Computed values

Calculations on RbEuCr2O8 in C2/m with r²SCAN yield a me* along a of 10 m₀ and an electron effective mass me* along the b direction of 25 m₀.

Calculations on calcium magnesium zinc germanide (Ca2Mg3Zn3Ge3) in P-62m, no. 189 with r²SCAN yield a main component Vzz of the EFG tensor at Ge of -0.97 ×10²¹ V/m², an EFG asymmetry (Ge) of 0.07, a modulus of the germanium nuclear quadrupole coupling e²Qq/h of 4.62 MHz and a maximum germanium nuclear quadrupole resonance (NQR) frequency of 0.770 MHz.

With r2SCAN+U, we obtain for TiO in P1 a Bader volume averaged over Ti sites of 10.1 Å3 and a Bader volume averaged over O sites of 12.0 Å3.

With r²SCAN, we obtain for sodium gold oxide (NaAuO2) in Cmcm, no. 63 (remark: without LO-TO splitting) a maximum zone-center phonon frequency (no LO-TO splitting) of 613 cm^-1.

With GGA-PBEsol, we obtain for the V-Mo compound VMo in Fd-3m, no. 227 a lowest zone-center optical phonon frequency (negative if imaginary) of 237.7 cm^-1, a λ of 0.290 and an electron mean free path (EMFP) at 300 K of 10.96 nm.

With HSE06, we obtain for substitutional lead on the tin site (PbSn) in palladium gold tin antimonide (Pd2AuSnSb) in P3m1, no. 156 (site fraction 1/6) a substitutional energy of 0.53 eV.

With r²SCAN, we obtain for BiMoO4F in P21/c an electron mass 17° off the ab-plane normal of 0.86 m₀, an electron effective mass me* along the b direction of 2.0 m₀ and an electron effective mass at 17° from the a axis of 3.1 m₀.

Calculations on PdSeF6 in R-3, no. 148 with r²SCAN yield a Néel temperature of 75 K, a T_MFA of 102 K, a Curie–Weiss θ of -145 K, a magnon bandwidth W of 32 meV, a fastest spin-wave speed of 21 km s⁻¹ and a lowest spin-wave speed c_min of 15 km s⁻¹.

With vdW-DF, we obtain for cadmium mercury sulfide (Cd2HgS3) in Imm2, no. 44 a V/N of 27.1 Å^3/atom.

With r²SCAN, we obtain for the Ba-Mg-Ag compound Ba3Mg2Ag7 in R-3m, no. 166 a minimum Mg–Ag interatomic distance of 2.79 angstrom, a nearest-neighbour spacing d(Ag–Ag) of 2.94 angstrom, a minimum Ba–Ag interatomic distance of 3.53 angstrom and a minimum Ba–Mg interatomic distance of 3.54 angstrom.

With r²SCAN, we obtain for ordered Ti2CGe0.5Sn0.5 in P-6m2, no. 187 a near-Fermi-level density of states (DOS, window half-width ≈ 0.2 eV) of 0.398 states/eV per atom.

Calculations on Mg3BN3 in P4/mmm, no. 123 ((001) biaxial strain, ε = -2%) with HSE12s yield a strong-absorption edge at α = 10 × 10⁴ cm⁻¹ of 4.721 eV, an optical reflectivity at a wavelength of 589 nm of 12.49 %, an index of refraction at 589 nm of 2.090, an extinction coefficient at 589 nm of 0.070, an index of refraction at 193 nm of 2.205 and an extinction coefficient at 193 nm of 0.439.

With r²SCAN, we obtain for the Ni-Au-In compound Ni2AuIn4 in R-3m, no. 166 a N(EF) with SOC of 0.45 per eV per atom.

Calculations on a neutral silver vacancy (VAg) (next to 2 Ag, 4 Cu, 2 Ni and 4 Sn) in Ag-Cu-Ni-Sn compound Ag2Cu3NiSn2 in Pm, no. 6 (32-atom host supercell, chemical potentials taken from the elemental phases) with LDA (remark: doubtful: it includes the strain energy of another functional's geometry) yield a formation energy E_f of 0.82 eV.

Calculations on ZnCo3P4O14 in P21/c, no. 14 with r2SCAN+U yield a net magnetization of 0.00 Bohr magnetons per atom.

With r²SCAN, we obtain for the Y-Sc-Pd-Cu compound YScPdCu in Amm2, no. 38 an interband part of Im ε(ω) at a photon energy of 3 eV of 8.2 and an interband part of Im ε(ω) at a photon energy of 5 eV of 6.9.